According to r2SCAN, SmCoGa2 (space group Cmmm) has a Neel temperature without 4f moments of 398 K, a mean field temperature without 4f moments of 704 K, a Curie Weiss temperature without 4f moments of -386 K and a magnon bandwidth of 469 meV.